Calculated properties

Q: What does r²SCAN give for Ruddlesden–Popper Nd2Ti2O5S2?
A: The volume of the conventional unit cell (22 atoms) is 345.0 Å³ and the volume per atom is 15.68 Å³.

Task: estimate the r2SCAN+SOC result for orthorhombic WTaGeSi3 (Amm2).
Answer: unit cell volume 172.0 Å³, number of formula units Z 2 and volume per atom 14.33 Å³

Q: What does r²SCAN give for Cs3YBr6 (P21/c)?
A: The cell volume V (Z = 2) is 885.2 Å³ and the volume per atom is 44.26 Å³.

Q: What does PET-MAD-S 1.6 (machine-learned potential) give for BeO (I4/m)?
A: The unit-cell volume is 127.0 Å³ and the number of formula units Z is 8.

Task: estimate the HSEsol result for tetragonal KAgS (P4/nmm).
Answer: cell volume (6 atoms) 137.0 Å³ and volume per atom 22.84 Å³

Q: What does GGA-PBE give for monoclinic Be2InF7 (C2)?
A: The unit cell volume (Z = 2) is 268.6 Å³.

Task: estimate the PET-MAD-S 1.6 (machine-learned potential) result for MgInSe2I (P2/m).
Answer: conventional cell volume 145.1 Å³, number of formula units Z 1 and volume per atom 29.02 Å³

Q: What does GGA-PBEsol give for triclinic Na2AgTlBr3Cl3 (P1)?
A: The cell volume is 267.9 Å³ and the number of formula units Z is 1.

Q: What does GGA-PBE give for Ca2CoPd2As4 (I4/mmm)?
A: The conventional cell volume (Z = 4) is 688.7 Å³ and the volume per atom is 19.13 Å³.

Task: estimate the r²SCAN result for AgAu5 (Cm).
Answer: cell volume V (Z = 2) 210.5 Å³ and volume per atom 17.54 Å³

Q: What does GGA-PBEsol give for tetragonal TiMn2Cd (P4/mmm) (remark: doubtful)?
A: The unit-cell volume (4 atoms) is 57.78 Å³.

Task: estimate the SevenNet-l3i5 (machine-learned potential) result for cubic HfTaMn2 (Fm-3m).
Answer: cell volume V (Z = 4) 242.1 Å³